Compound  Case  Theory  Lowest barrier to long-range interstitial H migration from a machine-learned interatomic potential [eV]
iron orthosilicate olivine  ion: H, by: interstitial, directions: 1  a learned potential (on structures that it relaxed and DFT didn't)  0.243